Computed values

According to HSE06, the Ga–Cu complex (Ga_{Al}–Cu_{i}) in alpha-alumina (R-3c, no. 167) has a metastable transition level above valence band (+1/0) of 6.55 eV and a metastable transition level below conduction band (+1/0) of 1.55 eV.
According to r2SCAN, the W–H complex (W_{Hf}–H_{i}) in HZO (Pc, no. 7) (long-range-ordered alloy) (remark: some electrons of W_Hf–H_i(-5) may be the host's own; W_Hf–H_i(-5) may not be converged; the host may rearrange around W_Hf–H_i(-5)) has a metastable transition level above valence band (-4/-5) of 4.24 eV.
At the r2SCAN level, a vacancy of Hf next to a vacancy of O in monoclinic HfO2 (P21/c) (remark: the host may rearrange around v_Hf–v_O(0)) shows a metastable transition level above valence band (0/-1) of 0.94 eV.
According to HSE06, the Zn–Ga complex (Zn_{Ga}–Ga_{i}) in wurtzite gallium nitride (P63mc, no. 186) (remark: Zn_Ga–Ga_i(0) has rearranged away from the named sites) has a metastable transition level above valence band (+1/0) of 2.69 eV and a metastable transition level below conduction band (+1/0) of 0.51 eV.
At the r2SCAN level, C replacing B (C_{B}) in boron nitride (F-43m, no. 216) shows a metastable transition level above valence band (+1/0) of 4.53 eV and a metastable transition level above valence band (0/-1) of 4.52 eV.
At the HSE06 level, the Mg–F complex (Mg_{Zr}–F_{i}) in monoclinic zirconia (remark: Mg_Zr–F_i can rearrange into a lower defect) shows a metastable transition level above valence band (-2/-3) of 1.95 eV and a metastable transition level below conduction band (-2/-3) of 3.26 eV.
According to HSE06, the N–vacancy complex (N_{O}–V_{Mg}) in magnesium oxide (Fm-3m, no. 225) (remark: N_O–v_Mg(+3) can rearrange into a lower defect; N_O–v_Mg can rearrange into a lower defect) has a metastable transition level above valence band (+4/+3) of 0.08 eV, a metastable transition level below conduction band (+4/+3) of 6.46 eV, a metastable transition level above valence band (+3/+2) of 1.23 eV and a metastable transition level below conduction band (+3/+2) of 5.31 eV.
According to HSE06, the N–vacancy complex (N_{O}–V_{O}) in anatase (titanium dioxide) (remark: a level of N_O–v_O may be missing) has a metastable transition level above valence band (+6/+5) of 2.54 eV, a metastable transition level below conduction band (+6/+5) of 1.10 eV, a metastable transition level above valence band (+5/+4) of 1.70 eV, a metastable transition level below conduction band (+5/+4) of 1.95 eV, a metastable transition level above valence band (+4/+3) of 2.16 eV and a metastable transition level below conduction band (+4/+3) of 1.49 eV.
According to HSE06, Al on Si's site next to N on O's site in ZrSiO4 (I41/amd) (remark: Al_Si–N_O(+6) has rearranged away from the named sites; Al_Si–N_O(+6) may not be converged) has a metastable transition level above valence band (+6/+5) of 1.58 eV and a metastable transition level below conduction band (+6/+5) of 4.87 eV.
At the r2SCAN level, Ga replacing P (Ga_{P}) in zinc-blende indium phosphide shows a metastable transition level above valence band (+4/+3) of -0.21 eV.
According to HSE06, the O–H complex (O_{N}–H_{i}) in disilicon dinitride oxide (Cmc21, no. 36) (remark: the host may rearrange around O_N–H_i(-2)) has a metastable transition level above valence band (-1/-2) of 4.91 eV and a metastable transition level below conduction band (-1/-2) of 1.69 eV.
According to HSE06, the Ga–H complex (Ga_{Si}–H_{i}) in α-quartz silica has a metastable transition level above valence band (0/-1) of 7.31 eV, a metastable transition level below conduction band (0/-1) of 0.48 eV, a metastable transition level above valence band (-1/-2) of 5.77 eV and a metastable transition level below conduction band (-1/-2) of 2.01 eV.